compound; space group; expt.; theory; result
cesium manganese iodide; Pm-3m, #221; CsMnI3 (P63/mmc): Curie-Weiss temperature -165 K (Curie-Weiss fit above 195 K, magnetic susceptibility); r2SCAN+rVV10 fit to orders; "magnon bandwidth by the fit to orders 17 meV; Curie-Weiss temperature by the fit to orders -273 K; magnon speed by the fit to orders 8.3 km/s"
Ni2BaF6; Fm-3m, #225; -; r2SCAN+U fit to orders; "magnon bandwidth by the fit to orders 72 meV; Curie-Weiss temperature by the fit to orders -299 K; magnon speed by the fit to orders 25.1 km/s; mean-field Néel temperature by the fit to orders 279 K"
SmMnO3; Pnma; Curie-Weiss temperature -15 K (approximate, linear region near 70 K only); r2SCAN+U fit to orders; "magnon bandwidth by the fit to orders 57 meV; Curie-Weiss temperature by the fit to orders 210 K"
calcite-type nickel carbonate; -; -; r2SCAN+U fit to orders; "magnon bandwidth by the fit to orders 7 meV; Curie-Weiss temperature by the fit to orders -9 K; magnon speed by the fit to orders 1.7 km/s; mean-field Néel temperature by the fit to orders 25 K"
Co2CsF7; P4/mmm, #123; -; r2SCAN+U fit to orders; "magnon bandwidth by the fit to orders 85 meV; Curie-Weiss temperature by the fit to orders -690 K; magnon speed by the fit to orders 31.3 km/s; mean-field Néel temperature by the fit to orders 656 K"
CrPdKF6; R3, #146; -; r2SCAN+U fit to orders; "magnon bandwidth by the fit to orders 106 meV; Curie-Weiss temperature by the fit to orders 213 K; spin-wave stiffness by the fit to orders 86 meV Å²"
CrCs2I4; Cmce, #64; -; r2SCAN+rVV10 fit to orders; "magnon bandwidth by the fit to orders 175 meV; Curie-Weiss temperature by the fit to orders 675 K"
VNaF3; R-3c, #167; VNaF3 (distorted perovskite, Pnma): Curie-Weiss temperature -52.5 K (magnetic susceptibility); r2SCAN+U+rVV10 fit to orders; "magnon bandwidth by the fit to orders 6 meV; Curie-Weiss temperature by the fit to orders -34 K; magnon speed by the fit to orders 2.2 km/s"
barium manganese fluoride; Cmc2_1, #36; Curie-Weiss temperature -40 K; r2SCAN+U fit to orders; "magnon bandwidth by the fit to orders 6 meV; Curie-Weiss temperature by the fit to orders -60 K; magnon speed by the fit to orders 3.1 km/s; mean-field Néel temperature by the fit to orders 59 K"